Calculated properties

According to r2SCAN meta-GGA, monoclinic BaGaB<sub>4</sub>O<sub>8</sub>(OH)·H<sub>2</sub>O (C2/c, #15) has an electrons per atom (filled shells, H 1s) of 0.4, a band centre from the valence band top (filled shells, H 1s) of -6.15 eV, an electrons per atom (filled shells, B 2p) of 1.1, a band centre from the valence band top (filled shells, B 2p) of -4.55 eV, an electrons per atom (filled shells, O 2p) of 5.0 and a band centre from the valence band top (filled shells, O 2p) of -2.69 eV.

According to HSE12s, hexagonal Ni<sub>3</sub>Pt (P6<sub>3</sub>/mmc, #194) (remark: doubtful: the cell isn't fully relaxed) has a net magnetic moment of 0.78 μB per atom. In the lab, Ni0.75Pt0.25 (alloy) shows a saturation moment per atom of 0.44 μB.